First-principles data

tetragonal Ag1 Ga1 Mg2 Se4 (I-42m), gap: G0W0, wavelength: 532, pitch: 239, height: 266 by r2SCAN with the gap of G₀W₀@r2SCAN, with independent particles → optical constant n of the film at a wavelength of 532 nm 2.41, thin-film extinction coefficient (k) at λ = 532 nm 0.00